Calculated properties

BaFe₂(SeO₃)₄ in #13; r²SCAN+U; isochoric heat capacity CV at T = 50 K: 78 J/(mol K); isochoric heat capacity CV at T = 100 K: 177 J/(mol K); isochoric heat capacity CV at T = 200 K: 296 J/(mol K); isochoric heat capacity CV at T = 298 K: 363 J/(mol K); isochoric heat capacity CV at T = 600 K: 437 J/(mol K); isochoric heat capacity CV at T = 1000 K: 460 J/(mol K)
CuZn₆Al₂ in #12; DFT (r2SCAN); energy above the hull (EAH): 80 meV/atom; energy of cohesion: 2.20 eV/atom; N(EF): 0.24 per eV per atom; bare electronic specific heat coefficient γ: 5.04 mJ/(mol K²); ρ: 6.18 g/cm3
VF₅ in #62; r²SCAN+rVV10; isochoric heat capacity CV at T = 50 K: 29.4 J/(mol K); isochoric heat capacity CV at T = 100 K: 59.4 J/(mol K); isochoric heat capacity CV at T = 200 K: 96.0 J/(mol K); isochoric heat capacity CV at T = 298 K: 115.8 J/(mol K); isochoric heat capacity CV at T = 600 K: 138.6 J/(mol K); isochoric heat capacity CV at T = 1000 K: 145.2 J/(mol K)
Hf2CoSi2 in C2/m, +3% biaxial strain in the (001) plane; PBEsol+DMFT; electronic specific heat coefficient: 8.920 mJ/(mol K²)
La₂CoNi₅Cu₄ in #65; PBEsol+DMFT; electronic specific heat coefficient: 48.29 mJ/(mol K²)
Ba₂BiCuO₆ in #139; DFT (r2SCAN); energy above the hull (EAH): 44 meV/atom; energy of cohesion: 4.50 eV/atom; N(EF): 0.06 per eV per atom; bare electronic specific heat coefficient γ: 1.3 mJ/(mol K²); ρ: 7.52 g/cm3; formation energy E_f calculated with spin–orbit coupling (SOC): -1.728 eV/atom
Mo₄CrMn₃ in #123, +1% biaxial strain in the (001) plane; PBEsol+DMFT; electronic specific heat coefficient: 93.28 mJ/(mol K²)
50.4In₂O₃·49.6ZnO glass; r²SCAN+rVV10 (remark: a learned potential made the glass); phonon entropy at room temperature: 2.78 k_B per atom; zero-point energy: 58.6 meV/atom
PdNb₄S₈ in #194; DFT (r2SCAN); energy above the hull (EAH): 0.0 meV/atom; energy of cohesion: 5.28 eV/atom; N(EF): 0.64 per eV per atom; bare electronic specific heat coefficient γ: 19.8 mJ/(mol K²); ρ: 5.08 g/cm3
La₂Pd₃PtP₄ in #115; DFT (r2SCAN); energy above the hull (EAH): 101 meV/atom; energy of cohesion: 5.01 eV/atom; N(EF): 0.30 per eV per atom; bare electronic specific heat coefficient γ: 7.0 mJ/(mol K²); ρ: 8.44 g/cm3; formation energy E_f calculated with spin–orbit coupling (SOC): -1.064 eV/atom
Co₄GaGe₃ in #146; r²SCAN, harmonic, at constant volume; r2SCAN harmonic phonon heat capacity at 298 K: 184.0 J/(mol K)
Ta₃Al₃B in #227; DFT (r2SCAN); energy above the hull (EAH): 90 meV/atom; energy of cohesion: 6.24 eV/atom; N(EF): 0.29 per eV per atom; bare electronic specific heat coefficient γ: 4.83 mJ/(mol K²); ρ: 10.06 g/cm3; formation energy E_f calculated with spin–orbit coupling (SOC): -0.415 eV/atom
Pd₃Ag₂Sb in #65; PBEsol+DMFT; electronic specific heat coefficient: 5.814 mJ/(mol K²)
Ta₆C₃N in #146; DFT (r2SCAN); energy above the hull (EAH): 74 meV/atom; energy of cohesion: 8.30 eV/atom; N(EF): 0.45 per eV per atom; bare electronic specific heat coefficient γ: 10.7 mJ/(mol K²); ρ: 14.91 g/cm3; formation energy E_f calculated with spin–orbit coupling (SOC): -0.764 eV/atom
Hf2ZrNi4Bi2Sb2 in I-42m; DFT (r2SCAN); isochoric heat capacity CV at T = 50 K: 81 J/(mol K); isochoric heat capacity CV at T = 100 K: 180 J/(mol K); isochoric heat capacity CV at T = 200 K: 244 J/(mol K); isochoric heat capacity CV at T = 298 K: 260 J/(mol K); isochoric heat capacity CV at T = 600 K: 271 J/(mol K); isochoric heat capacity CV at T = 1000 K: 273 J/(mol K)
Sc2TaCo in Imm2; PBEsol+DMFT; electronic specific heat coefficient: 10.144 mJ/(mol K²)